Compound & Space group & Case & Method & Remark & 600 K Seebeck coefficient when doped to 1e+18 carriers per cubic centimeter [μV/K] & 600 K Seebeck coefficient when doped to 1e+19 carriers per cubic centimeter [μV/K] & 600 K Seebeck coefficient when doped to 1e+20 carriers per cubic centimeter [μV/K] & 600 K Seebeck coefficient when doped to 1e+21 carriers per cubic centimeter [μV/K] \\
\hline
Zn$_3$Sb$_2$ & C2/m & n-type conduction & r2SCAN with spin–orbit coupling & The undoped crystal's own electrons and holes change the coefficient by 10 μV/K or more up to 10¹⁹ per cm³ at 300 K, up to 10¹⁹ at 600 K and up to 10²⁰ at 900 K, and the second set's often at heavier doping and lower temperature too. Those values hang on the overlap, and on giving electrons and holes the same relaxation time. r2SCAN can close a real gap. HSE06 gives these bands no gap & -35 & -41 & -48 & -75 \\
Al$_4$CdAs$_4$S & R3m & n-type conduction & HSE06 with spin–orbit coupling & - & -566 & -369 & -184 & -50 \\